Simulation summary

With PET-OMat-S (machine-learned potential), we obtain for a Ta-on-Mo substitution in MoNb2Si2 (P4/mbm) (1 in 6) a substitutional energy of -0.50 eV.
With r²SCAN+SOC, we obtain for a Pb-on-In substitution (next to 1 P and 3 Sb) in GaInPSb (Cm) (1 in 9) a substitutional energy of 1.44 eV.
Calculations on Ag substituting for Hg (site 1 of 2) in Hg2GeSiAs4 (I-4) (1 in 8) with DFT-HSE06 (remark: doubtful: it includes the strain energy of another functional's geometry) yield a substitutional energy of 0.65 eV.
With PET-OMat-S (machine-learned potential), we obtain for a Cd-on-Ga substitution (12-fold site) in Cu4Ga6La (P-6m2) (1 in 18) a substitutional energy of 0.40 eV.
Calculations on a Cl-on-Se substitution (site 2 of 3) in Pb3SSe3Sn (Pmm2) (1 in 12) with SevenNet-l3i5 (machine-learned potential) yield a substitutional energy of -0.48 eV.
Calculations on a Ge-on-B substitution (next to 1 C) in B6C (R-3m) (1 in 48) with r²SCAN+SOC yield a substitutional energy of 2.77 eV.
With BEEF-vdW, we obtain for a Ca-on-Mg substitution (next to 12 Cu, 1 In and 3 Mg) in Cu8InMg3 (P3m1) (1 in 9) (remark: doubtful: it includes the strain energy of another functional's geometry) a substitutional energy of -0.12 eV.
Calculations on a Fe-on-Mn substitution in L21 GaIr2Mn (1 in 8) with MACE-MPA-0 (machine-learned potential) yield a substitutional energy of 0.62 eV.
Calculations on a Eu-on-Sr substitution in AsBiSr (C2/c) (1 in 10) with DFT-PBEsol yield a substitutional energy of -0.19 eV.
Calculations on Pt substituting for Sn in CoSn2 (I4/mcm) (1 in 16) with DFT-PBEsol yield a substitutional energy of 0.30 eV.
With DFT-PBEsol, we obtain for a Sb-on-Sc substitution (site 1 of 2) in scandium(III) sulfide (Sc2S3) (Fddd) (1 in 16) a substitutional energy of 4.56 eV.
With MACE-MPA-0 (machine-learned potential), we obtain for a N-on-S substitution (next to 1 Cu, 1 Mn and 2 Zr) in CuMnS4Zr (Imma) (1 in 16) a substitutional energy of 1.06 eV.
With DFT-PBEsol, we obtain for a Ga-on-Ni substitution in nickel dicyanamide (NiC4N6) (P42/mnm) (1 in 4) a substitutional energy of -1.20 eV.
Calculations on a Nb-on-La substitution in Cu2La2O5 (Pbam) (1 in 8) with optB88-vdW (remark: doubtful: it includes the strain energy of another functional's geometry) yield a substitutional energy of 2.37 eV.
Calculations on Pb substituting for Ga (site 1 of 4) in Ga6P5Sb (Cm) (1 in 18) with TM (remark: doubtful: it includes the strain energy of another functional's geometry) yield a substitutional energy of 1.66 eV.
With r²SCAN+rVV10, we obtain for Bi substituting for Cr (site 2 of 2) in RbCrCl3 (C2/c) (1 in 8) (remark: not the ground state; doubtful: it includes the strain energy of another functional's geometry) a substitutional energy of 2.23 eV.